Calculated properties

Formula & Space group & Functional & Worst-axis resistivity scaling figure of merit ρ$_0$ × λ [×10⁻¹⁶ Ω m²] \\
\hline
NdMn$_2$Si$_2$ & I4/mmm & r²SCAN & 25.6 \\
Sr$_3$PtIn$_3$ & C2/m & r²SCAN & 60.4 \\
Cu15Zn4In & P4/mmm & r²SCAN & 9.18 \\
LaPd$_2$Al$_9$ & I4$_1$/amd & r²SCAN & 24.9 \\
LaGaAl & Pnma & r²SCAN & 38.1 \\
ScHf$_3$ & Pmmn & r²SCAN & 20.5 \\
BaGeSb & P-6m2 & r2SCAN+rVV10 & 26.1 \\
ordered Ba$_{0.4}$Ca$_{0.6}$ & Cmce & r²SCAN & 108 \\